| compound | symmetry | method | result |
|---|---|---|---|
| ScCu<sub>4</sub>In | F-43m, cubic | r2SCAN | interband threshold energy E<sub>ib</sub> 0.65 eV; plasmonic FOM (−Re ε/Im ε) at 633 nm 0.80; total solar absorptance of an opaque surface 32 %; luminous transmittance T<sub>lum</sub> for a 10 nm thin film 19 %; ⟨ε<sub>2</sub>^inter⟩ (800–2500 nm) 48 |
| lacunar spinel GaV<sub>4</sub>Se<sub>8</sub> | F-43m, cubic | r2SCAN | interband threshold energy E<sub>ib</sub> 0.41 eV; total solar absorptance of an opaque surface 61 %; luminous transmittance T<sub>lum</sub> for a 10 nm thin film 32 %; ⟨ε<sub>2</sub>^inter⟩ (800–2500 nm) 4.9 |